crystal  symmetry  theory  band edge's slope at 300 K (conduction edge at a fixed lattice) [meV/K]  band edge's zero point shift (conduction edge at a fixed lattice) [meV]  band edge's shift at 300 K (conduction edge at a fixed lattice) [meV]
Al3 Ga1 N4  Pmn2₁  DFT (r2SCAN)  -0.20  -151  -180
Hf1 O3 Sr1  Pnma  DFT (r2SCAN)  -0.07  -164  -170
rhombohedral Al₄C₃  -  DFT (r2SCAN)  -0.20  -119  -148
CuAu-ordered CuInS₂  P4̄m2  DFT (r2SCAN)  -0.06  -20  -28
MgZn3S4  P-43m  DFT (r2SCAN)  -0.28  -57  -113